DFT results

r2SCAN+rVV10 run on monoclinic SrAg2IrBr8 [P2/m] finished: computed band gap = 0.00 eV
r2SCAN+rVV10 run on orthorhombic C4H7AgN2O3 [C2221] finished: bulk modulus = 32 GPa
r2SCAN+rVV10 run on cubic SrCuGa [P213], (210) slab finished: surface formation energy = 1.05 J m⁻²
r2SCAN+rVV10 run on tetragonal Sr2Ag3InBi4 [P-4m2] (remark: elastically unstable) finished: ρ_calc = 8.19 g/cm3
r²SCAN run on monoclinic Ti2Ta4C3As3 [C2/c] finished: Fermi-level density of states = 0.22 per eV per atom
r²SCAN run on melt-quenched amorphous InGaZnO4, interstitial Ni atom (Ni_{i}), arithmetic mean over sites (remark: the same calculation in HSE06 failed its lab check; a learned potential made the glass) finished: E(2+/3+) - E_VBM = 0.28 eV, E(1+/2+) - E_VBM = 1.66 eV, E(0/1+) - E_VBM = 2.21 eV
r²SCAN run on α-diplatinum silicide, T = 300 K finished: frequency ω at which the normalized cumulative κL reaches 50% = 94 cm⁻¹, frequency ω at which the normalized cumulative κL reaches 90% = 142 cm⁻¹
HSE06 + SOC run on triclinic C6H12CaO14P2 [P-1], electrons finished: S at carrier concentration 1e+18 cm⁻³ and T = 900 K = -729 μV K⁻¹, S at carrier concentration 1e+19 cm⁻³ and T = 900 K = -530 μV K⁻¹, S at carrier concentration 1e+20 cm⁻³ and T = 900 K = -331 μV K⁻¹, S at carrier concentration 1e+21 cm⁻³ and T = 900 K = -127 μV K⁻¹